{"formula": "Se0.61Sb0.25As0.14 glass", "xc": "r2SCAN+rVV10", "remark": "a learned potential made the glass", "average Born effective charge of As [e]": 1.92, "average Born effective charge of Sb [e]": 3.19, "average Born effective charge of Se [e]": -1.76}